First-principles data

| Formula | Space group | Case | Theory | Remark | Result |
|---|---|---|---|---|---|
| CoPtZn2 | P4/mmm | aluminum at the zinc position (AlZn), 1/16 substitution | DFT (PBEsol) | - | density of states within about 0.4 eV of the Fermi level 0.750 states/eV per atom; spin polarisation near the Fermi level -54.76 %; net spin moment of the cell 5.657 μB; largest spin moment on one atom 0.872 μB |
| CuLa2OP2 | C2/m | - | WC | - | density of states within about 0.4 eV of the Fermi level 0.145 states/eV per atom |
| C8MoNb4Si3 | P3m1 | - | HSE06 hybrid DFT | - | density of states within about 0.4 eV of the Fermi level 0.335 states/eV per atom |
| Hf2Se4SnTe2 | P3m1 | tantalum at the hafnium position (TaHf) (next to 6 Se), 1/8 substitution | optB88-vdW | - | density of states within about 0.4 eV of the Fermi level 0.291 states/eV per atom |
| RuSn2 | I4/mcm | In substituting for Sn, 1 in 16 | DFT (PBEsol) | - | density of states within about 0.4 eV of the Fermi level 0.685 states/eV per atom |
| Si7Sn | R-3m | with the lattice vectors of GeSi7 | WC | - | density of states within about 0.4 eV of the Fermi level 0.164 states/eV per atom |
| IrLa2Ni3Sn4 | P-4m2 | neutral vacancy on the tin sublattice (VSn) (site 1 of 3), calculated in a cell of 30 atoms | r2SCAN meta-GGA | - | density of states within about 0.4 eV of the Fermi level 0.699 states/eV per atom |
| TaSn2PtS8 | P2/m | - | DFT-LDA | doubtful: the average over energy may be far from the value at the Fermi level itself, and can even change the other way | density of states within about 0.4 eV of the Fermi level 0.237 states/eV per atom |
| CaLaRu2Sn2 | P4mm | - | HSE06 hybrid DFT | - | density of states within about 0.4 eV of the Fermi level 0.422 states/eV per atom |
| Ge2Ni2PdSi | P4mm | - | r2SCAN meta-GGA | - | density of states within about 0.4 eV of the Fermi level 0.435 states/eV per atom |
| C5HfMoZr3 | R3m | fluorine at the carbon position (FC) (site 3 of 5), 1/15 substitution | r2SCAN meta-GGA | - | density of states within about 0.4 eV of the Fermi level 0.256 states/eV per atom |
| HfMn4Al | F-43m | neutral Mn vacancy, 24-atom cell | DFT (PBEsol) | - | density of states within about 0.4 eV of the Fermi level 1.203 states/eV per atom |